{"formula": "MgP2", "sg": "Pna21", "xc": "r²SCAN+rVV10", "total magnetic moment [μB/formula unit]": 0.00}
{"formula": "vacancy-ordered double perovskite Cs2TeI6", "xc": "r²SCAN+rVV10", "total magnetic moment [μB per formula unit]": 0.00}